Calculations on ScAlN2 [R3m] (+1.6% uniaxial strain along [1-100], other dimensions held) with BLYP yield a theoretical minimum direct energy gap of 3.264 eV.
Calculations on Ba2PtSn [No. 63] with HSE06 yield a ρ of 7.17 g/cm³.
With r²SCAN, we obtain for Tl2Cu2Se3 [No. 139] a total magnetic moment per atom of 0.00 Bohr magnetons per atom.
With r²SCAN, we obtain for GdAuAl2 [Cmcm] a cell volume per atom of 19.6 A^3/atom.
With PBEsol, we obtain for In2BPAs2 [No. 119] a C44 of 45.71 GPa, a ν_VRH of 0.301, a theoretical Vickers hardness (Hv, empirical model) of 5.176 GPa, a longitudinal sound speed in the polycrystalline material of 4.756 km s⁻¹, an isotropic aggregate VS of 2.535 km s⁻¹ and a Debye temperature from elastic constants of 301.6 K.
Calculations on ordered Sc0.5Ga0.5N [No. 156] with PBE yield a ρ of 4.50 g/cm³, an energy relative to competing phases of 193 meV/atom and a cohesive energy of the solid of 5.31 eV/atom.
With HSE06@PBE, we obtain for Ag2BiGaO4 [P-3m1] a theoretical minimum direct energy gap of 2.642 eV.
Calculations on Pd3CrS4 [No. 84] with r²SCAN yield a ρ of 5.86 g/cm³, an energy relative to competing phases of 92 meV/atom and a cohesive energy of the solid of 3.98 eV/atom.
With r²SCAN, we obtain for Li3RhAl4 [No. 160] a total magnetic moment per atom of 0.00 Bohr magnetons per atom.
With linear response in PBEsol, we obtain for Ba2Sr [No. 65] an electron-phonon coupling constant λ of 0.26.
With PBE, we obtain for ScNiP [No. 62] a total magnetic moment per atom of 0.00 Bohr magnetons per atom.
Calculations on Cs2CeBr6 [No. 162] with the Bethe-Salpeter equation (on r²SCAN's bands) yield a Bethe-Salpeter binding energy Eb of the first singlet exciton of 2.058 eV and an exciton singlet–triplet splitting of 2.0 meV.
With r²SCAN, we obtain for SrTlAs [No. 62] a clamped-ion dielectric permittivity ε(∞) of 12.97.
As measured, Au (Fm-3m) at ambient pressure has a plasma energy of 8.83 eV (optical constants). Calculations on Au [Fm-3m] (at 2 GPa) with PBEsol yield a density of states within about 0.2 eV of the Fermi energy of 0.282 states/eV per atom, an average vF of 13.39 10⁵ m/s, an isotropically averaged Drude plasma energy of 8.989 eV and a directionally averaged resistivity–mean free path product of 8.289 10⁻¹⁶ Ω m².
Measurements on Hf2Ge (I4/mcm) find a = 6.58, c = 5.37 Å (CuAl2 type). Calculations on Hf2Ge [No. 140] with PBEsol yield a lattice parameter along the a axis of 6.555 Å, a lattice constant c of 5.245 Å, a ρ of 12.66 g/cm³, a ⟨dNN⟩ of 2.743 Å, a minimum distance from Ge to its nearest neighbors of 2.622 Å and a longest Ge bond length in the first coordination shell of 2.804 Å.
Calculations on Na2BaO [No. 129] with r²SCAN+rVV10 yield a formation energy per atom of -1.35 eV/atom.
With PBE, we obtain for β1-Cu3Al [Fm-3m] a cell volume per atom of 12.6 A^3/atom.
Calculations on SrRu2O6 [No. 162] with HSE06 yield a cell volume per atom of 13.7 A^3/atom.
Calculations on Ga3BP4 [No. 215] with PBE+D3 yield an electron effective mass m* of 0.28 m0.
Calculations on 4H hexagonal perovskite BaCrO3 with r²SCAN+U yield a current spin polarization P (maximized over direction) of 0.0 %, a largest altermagnetic band splitting of 0.00 eV, an average altermagnetic spin splitting of 0.000 eV and a stabilization energy of the best altermagnetic state over the best non-altermagnetic state of -56.1 meV per magnetic atom.
With PBEsol, we obtain for In2GaAlO6 [P-6m2] (-2% biaxial strain in the (11-20) plane) a softest optical mode frequency at q = 0 (negative if unstable) of 87.31 1/cm, a one-third of the trace of the high-frequency dielectric tensor of 4.177 and a n_avg (long-wavelength limit, mean over directions) of 2.044.
When In2S3 (I41/amd) is measured, the density is 4.63 g/cm³. When In2S3 (β, I41/amd) is measured, the smallest direct gap is 2.03 eV (300 K, optical). With HSE06, we obtain for In2S3 (indium sulfide) [No. 44] a theoretical direct band gap of 1.96 eV, a ρ of 3.96 g/cm³ and an energy relative to competing phases of 26 meV/atom.
Calculations on ordered CuI0.75Cl0.25 [No. 215] with PET-OMAD-S (machine-learned potential) yield a cell volume per atom of 24.3 A^3/atom.
With r²SCAN, we obtain for Nb2BP [No. 194] a G-modulus of 144 GPa and a Young's modulus of elasticity of 353 GPa.